Computed values

## ML MoS₂/Zr(0001) interface
r²SCAN+rVV10 results
remark: the sheet didn't stay whole
unrelaxed interfacial cleavage energy: 3.20 J/m^2
height of the monolayer above the substrate surface: 1.80 Å
WF of the contact: 4.42 eV
E_vac(with sheet) − E_vac(without sheet): 0.471 eV

## ML WSi₂N₄/NiSi₂(110) interface
r²SCAN+rVV10 results
unrelaxed interfacial cleavage energy: 0.339 J/m^2
height of the monolayer above the substrate surface: 3.47 Å
WF of the contact: 4.80 eV
E_vac(with sheet) − E_vac(without sheet): -0.382 eV